Calculated properties

When BaGaIr in No. 194 is calculated with r2SCAN, the unit cell volume (6 atoms) is 155.3 Å³.

When Al₄As₂InP₃ in No. 160 is calculated with PBEsol, the cell volume (hexagonal axes) is 670.1 Å³ and the number of atoms in the cell is 30.

We ran r2SCAN+rVV10 on Ta3BSe in Cmcm and found that its unit cell volume is 317.2 Å³, its number of formula units Z is 4 and its volume per atom is 15.86 Å³.

When AgBeCl₄Cu in No. 82 is calculated with r2SCAN, the conventional cell volume (14 atoms) is 318.2 Å³ and the volume per atom is 22.73 Å³.

When BaYAgSe3 in Cmcm is calculated with PBEsol, the cell volume V is 623.9 Å³, the number of atoms in the cell is 24 and the volume per atom is 26.00 Å³.

We ran r2SCAN+rVV10 on MgAl2Po4 in P-3m1 and found that its unit cell volume (Z = 1) is 236.5 Å³.

We ran vdW-DF-cx on InNb₆S₂₄Ta₂ in No. 12 and found that its unit cell volume is 1199 Å³ and its number of formula units Z is 2.

When Ba₂NbO₆Sn in No. 225 is calculated with MACE-MPA-0 (machine-learned potential), the unit-cell volume (40 atoms) is 594.3 Å³.